Simulation summary

HSE06+D3 gives paraguanajuatite (Bi2Se3) a cell volume (hexagonal axes, Z = 3) of 436.7 Å³.
r2SCAN+rVV10 predicts that rhombohedral cesium thallium bismuth chloride Cs2TlBiCl6 (#148) has a unit-cell volume (hexagonal axes) of 1057 Å³ and a number of atoms in the cell of 30.
r²SCAN predicts that rhombohedral zirconium bromide ZrBr2 (#148) has a unit-cell volume (hexagonal axes) of 1527 Å³, a number of atoms in the cell of 54 and a volume per atom of 28.27 Å³.
MACE-MPA-0 (machine-learned potential) predicts that cubic scandium titanium nitride ScTi3N4 (#221) has a cell volume of 80.23 Å³ and a number of formula units Z of 1.